First-principles data

compound; space group; method; real permittivity ε′ at 633 nm; Im(ε) at 633 nm
lanthanum nickel zinc arsenide La2Ni4ZnAs3; P-4m2, #115; r²SCAN; 2.4; 12
Cu5Au6Ga intermetallic; P2/m, #10; r²SCAN; -12; 7.2
Fe2Co3 intermetallic; R-3m, #166; r²SCAN; -1.8; 14
Zr2Co intermetallic; Cmcm, #63; r²SCAN; 0.95; 25
TaNbC; P3m1; r²SCAN; 5.8; 22
La2Ga4Al3; Cmce; r²SCAN; -7.1; 31
RhPdPtCu intermetallic; P4mm, #99; r²SCAN; -18; 24
Ta4GaC2P; P-6m2; r²SCAN; 3.4; 19